Simulation summary

Ni3Rb2Se4 [Fmmm] was studied in r2SCAN+rVV10 shifted to the HSE06 gap, where its calculated excess of the optical onset over the energy gap equals 0.46 eV, its direct absorption onset at α = 10 μm⁻¹ equals 2.55 eV, its α at 589 nm (direct transitions only) equals 0.30 per μm and its ideal PCE at 0.5 μm absorber thickness (direct transitions only) equals 14.6 %.
AgAl2Cu3 [C2/c] was studied in r²SCAN, where its average Bader charge of Cu equals -0.49 e, its average Bader charge of Ag equals -1.16 e and its average Bader charge of Al equals 1.31 e.
Within SevenNet-l3i5 (machine-learned potential), IrNi3Pt4 [I4/mmm] (remark: without LO-TO splitting) is found to have a highest phonon wavenumber at q = 0 (without LO–TO splitting) of 234 cm^-1.
AcOPTc [P4/nmm] was studied in r²SCAN, where its real part of the dielectric function at 633 nm equals 2.3 and its imaginary relative permittivity (2nk) at 633 nm equals 6.3.
Within r2SCAN+rVV10, C2H6MnO6P2 [P-1] is found to have a mean onsite force constant of the manganese atoms of 137 N/m, a mean onsite force constant of the hydrogen atoms of 216 N/m, a mean onsite force constant of the carbon atoms of 745 N/m, a mean onsite force constant of the phosphorus atoms of 966 N/m and a mean onsite force constant of the oxygen atoms of 380 N/m.
Within r²SCAN, OZr3 [P6_322] is found to have a relative change in cell parameter a (%) for a relative volume change of 1% of 0.34 and a percentage lattice strain Δc/c at 1% volume dilatation of 0.33.
Co2Ga4Sc3 [C2/m] was studied in r²SCAN, where its elastic stiffness C44 equals 56.2 GPa, its elastic stiffness C55 equals 38.2 GPa, its elastic stiffness C66 equals 70.8 GPa, its elastic stiffness C15 equals 0.8 GPa, its elastic stiffness C25 equals -1.3 GPa and its elastic stiffness C35 equals -29.1 GPa.
Within r2SCAN+rVV10, BaI8K6 [Fm-3m] is found to have an energy offset between the first and second valence bands of 0.00 eV.
Within r2SCAN+U, NdNiO2 [P4/mmm] is found to have an unscreened plasma energy of the conduction electrons of 1.99 eV, a minimum unscreened ħω_p over polarizations of 1.27 eV, a lowest plasmon energy ħω_pl of 12.32 eV, a solar absorptance α_s (opaque) of 77 %, a visible light transmittance of a 10 nm film of 76 % and a width of the photon-energy range with hyperbolic dispersion of 0.00 eV.
Within r²SCAN, Pt5Si [C2/m] is found to have a width of the photon-energy range with hyperbolic dispersion of 0.00 eV and an interband ε_2 averaged over 800–2500 nm of 58.
Within r2SCAN with HSE06 band edges, Hf vacancy in HfSnSi2O7 [C2] (in the growth that favours it most) (remark: further charges may be stable) is found to have a formation energy with the Fermi level at midgap of 1.58 eV.
IrNb2V [Ama2] was studied in r²SCAN, where its DOS at the Fermi level (SOC included) equals 0.57 per eV per atom and its cohesive energy including spin-orbit coupling equals 6.41 eV per atom.
Within r²SCAN, As2MgO4 [P4_2/mbc] is found to have a ⟨V_Bader⟩(Mg) of 4.4 Å^3, a ⟨V_Bader⟩(As) of 18.7 Å^3 and a ⟨V_Bader⟩(O) of 14.0 Å^3.
P substituting for Se (site 5 of 8) in ZrSn4S2Se8 [P3m1] (1 in 24) was studied in PET-OMat-S+D3(BJ) (machine-learned potential), where its energy of substitution equals 1.7 eV.
AuFe4Nb [F-43m] was studied in r²SCAN, where its spontaneous magnetization equals 1.24 T and its spin polarization ratio at the Fermi level equals -52 %.
MnO24P6Ti3V2 [R3] was studied in HSE06, where its size of the largest magnetic moment inside any manganese atomic sphere equals 4.14 μ_B and its size of the largest magnetic moment inside any vanadium atomic sphere equals 2.33 μ_B.
CaPd3Sc2 [P4/mmm] was studied in r²SCAN, where its small-sphere absorption in water over the 400–700 nm range equals 35 μm²/μm³ and its small-sphere absorption in water over the 700–1350 nm range equals 5.4 μm²/μm³.
Within HSE06, Dy2HfS5 [Pnma] (remark: 4f levels left out) is found to have a calculated E_g^dir of 2.00 eV, a calculated E_g (with SOC) of 1.96 eV and a calculated lowest direct energy gap with spin–orbit effects of 1.96 eV.
Within r²SCAN, AsPtYb [P6_3/mmc] is found to have a magnetic moment per atom of 0.0 μB per atom.
IrPt2Sn4 [R-3m] was studied in r²SCAN, where its B_0 equals 130 GPa.
CaCu5-type Fe5Gd [P6/mmm] was studied in r²SCAN, where its density of states at the Fermi energy equals 0.72 per eV per atom.
ScAl3N4 [R3m] (-2.25% biaxial strain in the (11-20) plane, other dimensions held) was studied in DD-r2SCANH, where its calculated band gap E_g equals 4.9 eV.
N3TiW [Cmcm] was studied in r²SCAN, where its ρ equals 9.26 g/cm^3, its cohesive energy E_c equals 6.31 eV per atom and its electronic DOS g(E_F) equals 0.27 per eV per atom.
CrAl2 [Cmcm] was studied in r²SCAN, where its main component V_zz of the EFG tensor at Cr equals -1.12 ×10²¹ V/m², its quadrupole asymmetry parameter for chromium equals 0.42, its absolute value of the nuclear quadrupole coupling constant of chromium equals 4.05 MHz and its frequency of the uppermost Cr NQR line equals 2.08 MHz.